First-principles data

## Ca7 N9 Nb1 Si2 in No. 11, holes
r²SCAN + SOC results
Seebeck coefficient at 300 K (doping 1e+18 per cm³): 604 μV/K
Seebeck coefficient at 300 K (doping 1e+19 per cm³): 406 μV/K
Seebeck coefficient at 300 K (doping 1e+20 per cm³): 214 μV/K
Seebeck coefficient at 300 K (doping 1e+21 per cm³): 68 μV/K

## Bi1 S3 Y1 in No. 11, electrons
HSE06 + SOC results
Seebeck coefficient at 300 K (doping 1e+18 per cm³): -577 μV/K
Seebeck coefficient at 300 K (doping 1e+19 per cm³): -380 μV/K
Seebeck coefficient at 300 K (doping 1e+20 per cm³): -190 μV/K
Seebeck coefficient at 300 K (doping 1e+21 per cm³): -48 μV/K

## Ba2 Nb1 Nd1 O6 in No. 225, electrons
HSE06 results
Seebeck coefficient at 300 K (doping 1e+18 per cm³): -663 μV/K
Seebeck coefficient at 300 K (doping 1e+19 per cm³): -465 μV/K
Seebeck coefficient at 300 K (doping 1e+20 per cm³): -267 μV/K
Seebeck coefficient at 300 K (doping 1e+21 per cm³): -82 μV/K

## BeAs2 in C2/c, electrons
r²SCAN + SOC results
remark: The undoped crystal's own electrons and holes change the coefficient by 10 μV/K or more up to 10¹⁸ per cm³ at 600 K and up to 10¹⁹ at 900 K, and the second set's often at heavier doping and lower temperature too. Those values hang on the gap, and on giving electrons and holes the same relaxation time. r2SCAN usually makes a gap too narrow. HSE06 gives these bands a gap of 0.92 eV
Seebeck coefficient at 300 K (doping 1e+18 per cm³): -525 μV/K
Seebeck coefficient at 300 K (doping 1e+19 per cm³): -328 μV/K
Seebeck coefficient at 300 K (doping 1e+20 per cm³): -145 μV/K
Seebeck coefficient at 300 K (doping 1e+21 per cm³): -47 μV/K

## C4H18Cl6Hg3N2O2S2 in P-1, electrons
r²SCAN + SOC results
Seebeck coefficient at 300 K (doping 1e+18 per cm³): -535 μV/K
Seebeck coefficient at 300 K (doping 1e+19 per cm³): -338 μV/K
Seebeck coefficient at 300 K (doping 1e+20 per cm³): -156 μV/K
Seebeck coefficient at 300 K (doping 1e+21 per cm³): -33 μV/K

## ordered HfSe0.5S1.5 in No. 164, electrons
r²SCAN + SOC results
remark: The undoped crystal's own electrons and holes change the coefficient by 10 μV/K or more up to 10¹⁸ per cm³ at 900 K, and the second set's often at heavier doping and lower temperature too. Those values hang on the gap, and on giving electrons and holes the same relaxation time. r2SCAN usually makes a gap too narrow. HSE06 gives these bands a gap of 1.44 eV
Seebeck coefficient at 300 K (doping 1e+18 per cm³): -431 μV/K
Seebeck coefficient at 300 K (doping 1e+19 per cm³): -240 μV/K
Seebeck coefficient at 300 K (doping 1e+20 per cm³): -100 μV/K
Seebeck coefficient at 300 K (doping 1e+21 per cm³): -75 μV/K

## Ba3 F2 O5 Sc2 in No. 139, holes
r²SCAN + SOC results
Seebeck coefficient at 300 K (doping 1e+18 per cm³): 644 μV/K
Seebeck coefficient at 300 K (doping 1e+19 per cm³): 446 μV/K
Seebeck coefficient at 300 K (doping 1e+20 per cm³): 248 μV/K
Seebeck coefficient at 300 K (doping 1e+21 per cm³): 70 μV/K

## Y3In3HfSe8 in R-3m, holes
HSE06 + SOC results
Seebeck coefficient at 300 K (doping 1e+18 per cm³): 323 μV/K
Seebeck coefficient at 300 K (doping 1e+19 per cm³): 144 μV/K
Seebeck coefficient at 300 K (doping 1e+20 per cm³): 40 μV/K

## Al2 Sb2 Sr1 in No. 166, holes
r²SCAN + SOC results
remark: The undoped crystal's own electrons and holes change the coefficient by 10 μV/K or more up to 10¹⁸ per cm³ at 300 K, up to 10¹⁹ at 600 K and up to 10¹⁹ at 900 K, and the second set's often at heavier doping and lower temperature too. Those values, of which some even have their sign reversed, hang on the gap, and on giving electrons and holes the same relaxation time. r2SCAN usually makes a gap too narrow. HSE06 gives these bands a gap of 0.29 eV
Seebeck coefficient at 300 K (doping 1e+18 per cm³): 96 μV/K
Seebeck coefficient at 300 K (doping 1e+19 per cm³): 114 μV/K
Seebeck coefficient at 300 K (doping 1e+20 per cm³): 36 μV/K

## Al1 Ca2 F7 in No. 62, electrons
r²SCAN + SOC results
Seebeck coefficient at 300 K (doping 1e+18 per cm³): -430 μV/K
Seebeck coefficient at 300 K (doping 1e+19 per cm³): -237 μV/K
Seebeck coefficient at 300 K (doping 1e+20 per cm³): -82 μV/K

## Bi2 O5 Ti1 in No. 36, holes
HSE06 + SOC results
Seebeck coefficient at 300 K (doping 1e+18 per cm³): 640 μV/K
Seebeck coefficient at 300 K (doping 1e+19 per cm³): 443 μV/K
Seebeck coefficient at 300 K (doping 1e+20 per cm³): 254 μV/K
Seebeck coefficient at 300 K (doping 1e+21 per cm³): 113 μV/K

## ordered In1.5Ga0.5O3 in No. 206, holes
HSE06 + SOC results
Seebeck coefficient at 300 K (doping 1e+18 per cm³): 768 μV/K
Seebeck coefficient at 300 K (doping 1e+19 per cm³): 570 μV/K
Seebeck coefficient at 300 K (doping 1e+20 per cm³): 372 μV/K
Seebeck coefficient at 300 K (doping 1e+21 per cm³): 177 μV/K

## Cs3ZnCl5 in I4/mcm, holes
r²SCAN + SOC results
remark: The holes are so heavy that they may hop rather than move in bands, which the calculation assumes
Seebeck coefficient at 300 K (doping 1e+18 per cm³): 765 μV/K
Seebeck coefficient at 300 K (doping 1e+19 per cm³): 567 μV/K
Seebeck coefficient at 300 K (doping 1e+20 per cm³): 369 μV/K
Seebeck coefficient at 300 K (doping 1e+21 per cm³): 171 μV/K

## γ-Y2Si2O7, electrons
r²SCAN + SOC results
Seebeck coefficient at 300 K (doping 1e+18 per cm³): -415 μV/K
Seebeck coefficient at 300 K (doping 1e+19 per cm³): -223 μV/K
Seebeck coefficient at 300 K (doping 1e+20 per cm³): -75 μV/K

## Pt3 Rb2 S4 in No. 69, holes
HSE06 + SOC results
Seebeck coefficient at 300 K (doping 1e+18 per cm³): 502 μV/K
Seebeck coefficient at 300 K (doping 1e+19 per cm³): 307 μV/K
Seebeck coefficient at 300 K (doping 1e+20 per cm³): 135 μV/K
Seebeck coefficient at 300 K (doping 1e+21 per cm³): 62 μV/K

## As1 Ga1 S1 Zn1 in No. 160, electrons
r²SCAN + SOC results
Seebeck coefficient at 300 K (doping 1e+18 per cm³): -238 μV/K
Seebeck coefficient at 300 K (doping 1e+19 per cm³): -86 μV/K
Seebeck coefficient at 300 K (doping 1e+20 per cm³): -36 μV/K